DFT results

Calculations on K3RbCl8F4 (space group I4/mmm) with rSCAN (remark: doubtful: it includes the strain energy of another functional's geometry) yield an energy of mixing from RbCl2F and KCl2F in the P4/mmm structure of 0.813 meV/atom.